DFT results

Mg3Pd4As4 (P-43m)
functional: r2SCAN
density: 6.34 g/cm³
cohesive energy: 3.45 eV/atom
states at Fermi level: 0.576 per eV per atom

Y7Pt3 (P6_3mc, #186)
functional: PBE
magnetic moment: 0.2 μB per atom